## Sr3LaBi3 (P2_13)
r²SCAN + spin-orbit coupling results
spin splitting of the valence band: 0.00 meV
conduction band spin-splitting energy: 0.00 meV

## C7H9NO2S (P1)
r²SCAN + spin-orbit coupling results
spin splitting of the valence band: 0.00 meV
conduction band spin-splitting energy: 0.00 meV

## Cs2RbHg2Br7 (I4/mmm)
r²SCAN + spin-orbit coupling results
spin splitting of the valence band: 0.00 meV
linear spin-splitting coefficient for holes: 0.00 eV Å
conduction band spin-splitting energy: 0.00 meV
spin-splitting parameter α of the conduction band: 0.00 eV Å

## RbKSiSeS2 (C2/m)
r²SCAN + spin-orbit coupling results
spin splitting of the valence band: 0.00 meV
linear spin-splitting coefficient for holes: 0.00 eV Å
conduction band spin-splitting energy: 0.00 meV
spin-splitting parameter α of the conduction band: 0.00 eV Å

## Rb5AuBr4 (I4/mmm)
r²SCAN + spin-orbit coupling results
spin splitting of the valence band: 0.00 meV
linear spin-splitting coefficient for holes: 0.00 eV Å
conduction band spin-splitting energy: 0.00 meV
spin-splitting parameter α of the conduction band: 0.00 eV Å

## Al2AsSe4 (P4/nnc)
r²SCAN + spin-orbit coupling results
spin splitting of the valence band: 0.00 meV
linear spin-splitting coefficient for holes: 0.00 eV Å
conduction band spin-splitting energy: 0.00 meV
spin-splitting parameter α of the conduction band: 0.00 eV Å

## C15H12AgN3O3S (P-1)
r²SCAN + spin-orbit coupling results
spin splitting of the valence band: 0.00 meV
linear spin-splitting coefficient for holes: 0.00 eV Å
conduction band spin-splitting energy: 0.00 meV
spin-splitting parameter α of the conduction band: 0.00 eV Å